Q: What does DFT-PBEsol give for CsPt2Se3 (R-3m)?
A: The unit cell volume (hexagonal axes, Z = 6) is 1009 Å³ and the volume per atom is 28.03 Å³.

Task: estimate the DFT-r2SCAN result for hexagonal IrCsS₂ (P6₃/mmc).
Answer: unit cell volume (8 atoms) 178.8 Å³

Task: estimate the AM05 result for orthorhombic PdK₂S₂ (Cmc2₁).
Answer: unit cell volume (20 atoms) 496.9 Å³ and volume per atom 24.84 Å³

Q: What does PET-OMat-S (machine-learned potential) give for rhombohedral Ga₇N₃As₄ (R3)?
A: The unit cell volume (hexagonal axes, 42 atoms) is 741.5 Å³ and the volume per atom is 17.65 Å³.

Q: What does rev-vdW-DF2 give for 2H-SnS2 (P-3m1)?
A: The unit cell volume is 68.96 Å³ and the number of atoms in the cell is 3.

Q: What does DFT-HSE06 give for orthorhombic RhLa₂Ge (Amm2)?
A: The unit cell volume (Z = 2) is 202.4 Å³.

Q: What does SevenNet-l3i5+D3(BJ) (machine-learned potential) give for Na3SbS4 (I-43m)?
A: The unit cell volume is 344.2 Å³ and the number of formula units Z is 2.

Task: estimate the DFT-PBEsol result for RhPtGe2 (Pmn21).
Answer: unit cell volume (8 atoms) 123.9 Å³ and volume per atom 15.49 Å³

Task: estimate the DFT-PBEsol result for monoclinic NiRhHg₂Mg₂ (C2).
Answer: unit cell volume (12 atoms) 229.3 Å³

Task: estimate the DFT-r2SCAN result for rhombohedral MoSr₃N₄ (R3c).
Answer: unit cell volume (hexagonal axes, 48 atoms) 820.8 Å³

Task: estimate the DFT-PBEsol result for AlB2-type MnB₂.
Answer: unit cell volume (3 atoms) 22.23 Å³ and volume per atom 7.409 Å³

Task: estimate the DFT-r2SCAN result for tetragonal VLiN₂ (P4₁2₁2).
Answer: unit cell volume 183.5 Å³, number of atoms in the cell 16 and volume per atom 11.47 Å³

Task: estimate the DFT-PBEsol result for zinc-blende ZnSe (F-43m).
Answer: unit cell volume (Z = 4) 179.2 Å³

Task: estimate the PET-OMat-S (machine-learned potential) result for monoclinic ZrHfN₂ (C2/m).
Answer: unit cell volume 191.0 Å³ and number of formula units Z 4

Q: What does MACE-MPA-0 (machine-learned potential) give for BaAlBTiO6 (R3)?
A: The unit cell volume (hexagonal axes, 30 atoms) is 404.7 Å³.

Q: What does rev-vdW-DF2 give for trigonal Pt₂Sn₂S₇Se (P3m1)?
A: The unit cell volume is 251.9 Å³ and the number of formula units Z is 1.